First-principles data

Compound & Space group & Theory & Remark & Result \\
\hline
BaCdAl & I4/mmm & PET-OMAD-S (machine-learned potential) & - & volume of the unit cell 358.3 Å³; number of formula units Z 4 \\
Zr3Rh2In3 & P-62m & MS2 & - & volume of the unit cell (8 atoms) 157.8 Å³ \\
Sc$_{6}$SnGeTe$_{4}$ & C2/m & DFT-PBEsol & - & volume of the unit cell 572.8 Å³; number of formula units Z 2 \\
Ag$_{4}$Mg$_{8}$ZnAl$_{3}$Te$_{16}$ & Pm & DFT-r2SCAN & - & volume of the unit cell (32 atoms) 1032 Å³; volume per atom 32.24 Å³ \\
PdNiIn & P4/nmm & SevenNet-0 (machine-learned potential) & - & volume of the unit cell 97.22 Å³; number of formula units Z 2; volume per atom 16.20 Å³ \\
Sc$_{3}$Ru$_{2}$Ir & P4/mmm & DFT-r2SCAN & - & volume of the unit cell (6 atoms) 97.97 Å³ \\
β-TaNO & P21/c & DFT-PBE & - & volume of the unit cell 130.7 Å³; number of formula units Z 4 \\
AgCO$_{2}$N$_{3}$ & Pbcm & DFT-r2SCAN & - & volume of the unit cell (Z = 4) 386.7 Å³; volume per atom 13.81 Å³ \\
TiMo$_{2}$TaSe$_{8}$ & Pmm2 & rVV10 & - & volume of the unit cell (Z = 1) 264.4 Å³; volume per atom 22.04 Å³ \\
Cr3Au5 & Cmmm & DFT-HSE06 & not the ground state & volume of the unit cell (Z = 2) 277.9 Å³; volume per atom 17.37 Å³ \\
NaGa$_{3}$Ge & P4/mmm & DFT-r2SCAN & - & volume of the unit cell (10 atoms) 202.9 Å³ \\
lautite (CuAsS) & Pnma & PET-OMAD-S (machine-learned potential) & - & volume of the unit cell 227.0 Å³; number of formula units Z 4 \\
BaCu$_{2}$Se$_{2}$ & P-3m1 & DFT (LDA) & - & volume of the unit cell (Z = 1) 105.8 Å³ \\
Ca$_{3}$SiO & Pm-3m & DFT-r2SCAN & - & volume of the unit cell (5 atoms) 104.3 Å³ \\
RhCuAl & P-3m1 & DFT-HSE06 & - & volume of the unit cell 77.72 Å³; number of formula units Z 2; volume per atom 12.95 Å³ \\
AcLu$_{3}$O$_{4}$Se$_{2}$ & Cm & DFT-r2SCAN & - & volume of the unit cell (Z = 2) 358.9 Å³ \\